Simulation summary

We ran r²SCAN+rVV10 on the (010) surface of HoB in Cmcm and found that its vacuum work function is 3.60 eV.
When the Rh-Pd-Pt compound RhPd2Pt2 in C2/m, monoclinic is calculated with PBEsol+DMFT, the maximum PM-phase persistent d-shell moment is 0.305 μB, the max. d-shell μ_inst is 1.296 μB and the m*/m_band is 1.166.
We ran DFT (r2SCAN) on the uranium zirconium carbide U18Zr12C29 in Pm, monoclinic (ISPIN = 1) and found that its density ρ is 11.16 g/cm^3, its E_coh is 7.09 eV atom⁻¹ and its electronic density of states at the Fermi level N(E_F) is 0.782 per eV per atom.
When Ce2H2ICl3 in P3m1, trigonal is calculated with r²SCAN+rVV10, the mean Bader charge on cerium atoms is 1.93 e, the mean Bader charge on hydrogen atoms is -0.59 e, the mean Bader charge on iodine atoms is -0.56 e and the mean Bader charge on chlorine atoms is -0.71 e.
When the zirconium tungsten oxide ZrW2O8 in C2/c, monoclinic is calculated with MS0, the lowest photon energy hν with α ≥ 10 μm⁻¹ is 3.930 eV, the spectral reflectance at 589 nm is 16.65 %, the index of refraction at 589 nm is 2.379, the 589 nm extinction coefficient is 0.000, the index of refraction at 193 nm is 2.041 and the 193 nm extinction coefficient is 1.229.
When the lanthanum palladium gallium silicide La2Pd6GaSi in Pmmn, orthorhombic is calculated with DFT (r2SCAN), the plasma frequency ω_p is 3.15 eV, the root-mean-square Fermi velocity is 3.89 ×10⁵ m/s, the bulk resistivity × electron mean free path is 20.6 ×10⁻¹⁶ Ω m², the ω_p,min is 2.85 eV, the largest principal value of ω_p is 3.54 eV and the resistivity × MFP along the best axis is 17.2 ×10⁻¹⁶ Ω m².
We ran DFT (r2SCAN) on the Sc-Rh-Zn-Ga compound Sc4RhZn2Ga in R-3m, rhombohedral and found that its maximum ρλ over the transport axes is 19.3 ×10⁻¹⁶ Ω m².
We ran DD-r²SCANH with spin-orbit coupling on Ca2SnO4 in Pbam and found that its DD-r2SCANH minimum direct gap minus fundamental gap is 0.11 eV.